Calculated properties

MACE-MPA-0 (machine-learned potential) gives NbScO4 in P-4m2, tetragonal a cell volume (Z = 1) of 65.29 Å³ and a volume per atom of 10.88 Å³.
rev-vdW-DF2 predicts that AcHfPS2 in Pnma has a conventional cell volume of 473.8 Å³ and a number of atoms in the cell of 20.
SevenNet-l3i5 (machine-learned potential) predicts that Rh2TiHfBa2P4 in C222, orthorhombic has a volume of the unit cell of 435.0 Å³ and a number of formula units Z of 2.
PBEsol gives BeLiNaGeSe4 in I-4, tetragonal a volume of the conventional unit cell of 363.4 Å³, a number of atoms in the cell of 16 and a volume per atom of 22.71 Å³.
WC predicts that BeCd2Mg3S3Te3 in Cm, monoclinic has a conventional cell volume (Z = 2) of 627.2 Å³ and a volume per atom of 26.13 Å³.
GFN1-xTB (tight binding) predicts that Ge9Si in Cm, monoclinic has a volume of the conventional unit cell of 483.0 Å³ and a number of formula units Z of 2.
r2SCAN predicts that CdAg2GeSe3Te in Cm, monoclinic has a volume of the unit cell (Z = 2) of 444.3 Å³.
r2SCAN gives Ir2HfY in P4/mmm, tetragonal a cell volume (Z = 1) of 74.59 Å³ and a volume per atom of 18.65 Å³.